At the r²SCAN with HSE06 band edges level, a vacant oxygen site (Va_O) in LiBO2 (I-42d, #122) (remark: further charges may be stable) shows a zero-phonon line for electron capture in charge state +2 of 4.84 eV, a relaxation energy E_rel (electron capture, initial charge +2) of 1.96 eV, a mean phonon energy ħω for electron capture at q = +2 of 92 meV, a lower-bound estimate of the Huang–Rhys parameter S for electron trapping in charge state +2 of 21.3, a classical electron capture barrier for charge state +2 of 1.06 eV and a luminescence band maximum for radiative capture of an electron by the defect with charge +2 of 2.88 eV. At the HSE06 level, Ru2B (Pnnm, #58) shows a calculated VBM–CBM gap of 0.00 eV. In the lab, GaN (P63mc) shows a defect level below the conduction band of 33.5 meV (single crystal, for O, donor, two-electron PL spectra) and a defect level below the conduction band of 33.2 meV (for O, donor, N site, residual impurity, freestanding GaN substrate, magneto-optics and two-electron photoluminescence). According to r²SCAN with HSE06 band edges, an oxygen substitutional on nitrogen (O_N) in zinc-blende GaN (F-43m, #216) (remark: further charges may be stable) has a donor level (+1/0) above Ev of 2.98 eV and a donor level (+1/0) below Ec of 0.02 eV. According to r²SCAN with HSE06 band edges, Cl on O's site in SrZr6O2F22 (P63mc) (site 2b at 1/3 2/3 0.35, in the growth that favours it most) (remark: The perfect crystal gains by a distortion that a defect or a carrier set off in another calculation, so it is probably unstable at 0 K, and these numbers are for the undistorted form) has an E_form at the VBM (q = +1) of -4.43 eV and an E_form at the VBM (q = -1) of 7.72 eV. According to r2SCAN, a nickel substitutional on copper (Ni_Cu) (site 3 of 3) in Mg3IrCu2 (P-3m1, #164) (1 in every 12 substituted) has an a-axis length of 4.378 angstrom, a c-axis length of 10.76 angstrom, a mean dopant-site bond length (CN = 14) of 2.845 angstrom and an atomic volume change ΔΩ/Ω0 of -0.489 %. According to LDA, Ca2AgSb (Fm-3m, #225) has a softest optical mode frequency at q = 0 (negative if unstable) of 80.73 cm^-1. At the r²SCAN with HSE06 band edges level, a vacant silicon site (Va_Si) in AgCuCdSiSe4 (I-4, #82) (remark: further charges may be stable) shows a zero-phonon line for electron capture in charge state +2 of 0.91 eV, a relaxation energy E_rel (electron capture, initial charge +2) of 0.31 eV, a mean phonon energy ħω for electron capture at q = +2 of 17 meV, a lower-bound estimate of the Huang–Rhys parameter S for electron trapping in charge state +2 of 17.9, a classical electron capture barrier for charge state +2 of 0.30 eV and a luminescence band maximum for radiative capture of an electron by the defect with charge +2 of 0.61 eV. At the r2SCAN level, Li2LaInO4 (I-42m) shows an electron effective mass of 0.54 m_e. According to r2SCAN, Zn2SnGeAs4 (I-4) (at 600 K) has a third-order force as a percentage of the second-order force for classical thermal displacements of 24, a percentage contribution of four-phonon processes to the scattering of heat-carrying phonons of 16 and a coherences' conductivity κC as a percentage of total lattice thermal conductivity of 3. At the r2SCAN level, BaAu3Ge (P4/nmm) shows a dν/dP of the highest-wavenumber mode of 6.2 cm-1/GPa, a mode gamma of the highest-energy phonon of 2.21, a lowest Grüneisen parameter among modes from 50 cm-1 upward of 1.1 and an elastic bulk modulus of 73 GPa. At the rVV10 level, BiSbSe2Te (P21/m) (at 3 GPa) shows a softest optical mode frequency at q = 0 (negative if unstable) of 39.32 cm^-1. At the r2SCAN level, Mn2CoAl3 (P4/mmm, #123) shows an interband imaginary permittivity ε″ at 3 eV of 13 and an interband imaginary permittivity ε″ at 5 eV of 8.5. According to r2SCAN, a substitutionally disordered alloy of Hf0.1Zr0.9O2 (Pbca, #61) has an average volume per atom of 11.3 A^3/atom. At the HSE06 level, C6H18Cl4P2Si (P21/c, #14) shows a calculated lowest direct bandgap of 5.55 eV and a calculated electronic band gap Eg with SOC included of 5.54 eV. At the r2SCAN level, ordered K2Na0.5Li0.5BP2 (Cm, #8) (external pressure of 1 GPa) shows a directionally averaged hole effective mass (harmonic mean) of 1.139 m_e and a median ħω of optical transitions of 4.639 eV. According to r²SCAN+rVV10, Na3Nd2SmTe6 (C2/m, #12) has an electron effective mass of 0.44 m_e. According to r2SCAN, the (100) surface of Hf3P2 (Pnma) (ending in Hf over P) has a surface energy of 1.83 J m⁻². At the r²SCAN+rVV10 with HSE06 band edges level, a SnF4(001) [I4/mmm]/BaTiO3(100) [P4mm] stack shows a valence-band offset (SnF4 minus BaTiO3) of -4.44 eV and a conduction-band offset (SnF4 minus BaTiO3) of -2.18 eV. Experimentally, Pt5Al3 (Pbam) has a density of 15.342 g/cm³ (X-ray). According to r2SCAN, Pt5Al3 (Cmmm) has a D_calc of 15.07 g/cm^3, a signed distance to the hull of all other phases (positive above) of 6 meV per atom, a cohesive energy (E_coh) of 5.85 eV/atom and an electronic DOS g(EF) of 0.29 per eV per atom. At the r2SCAN level, Cd5Se4Te (I4/mmm) (on the lattice of Sn5Se4Te) shows a DOS near EF (about ±0.2 eV) of 0.313 states/eV per atom. According to r²SCAN+rVV10, RbCdP (P-6m2, #187) has a me* in the ab plane of 0.065 m_e and a c-axis electron effective mass of 0.34 m_e. According to r2SCAN, TiPt2Cu2 (C2/m, #12) has a real dielectric function ε1(633 nm) of 4.9 and an ε″(633 nm) of 29. At the r2SCAN level, BaCaAl4O8 (Imm2) shows a maximum thickness-shear electromechanical coupling coefficient k² of 6.1 %, a maximum effective transverse piezoelectric stress constant of a clamped thin film of 0.63 C m⁻² and a maximum piezoelectric energy-harvesting figure of merit (FOM) of 4.1 GPa. According to r2SCAN, Sc5Te4Se (C2/m) has a D_calc of 5.52 g/cm^3, a signed distance to the hull of all other phases (positive above) of 64 meV per atom, a cohesive energy (E_coh) of 4.56 eV/atom and an electronic DOS g(EF) of 0.51 per eV per atom.